Calculations on hole transport in tetragonal niobium dioxide in #88 with r2SCAN+SOC (remark: The undoped crystal's own electrons and holes change the coefficient by 10 μV/K or more up to 10¹⁹ per cm³ at 600 K and up to 10²⁰ at 900 K, and the second set's often at heavier doping and lower temperature too. Those values, of which some even have their sign reversed, hang on the gap, and on giving electrons and holes the same relaxation time. r2SCAN usually makes a gap too narrow. HSE06 gives these bands a gap of 1.27 eV) yield a (PF/τ)_max (300 K) of 13 ×10¹⁰ W/(m K² s), a (PF/τ)_max (600 K) of 25 ×10¹⁰ W/(m K² s) and a (PF/τ)_max (900 K) of 28 ×10¹⁰ W/(m K² s).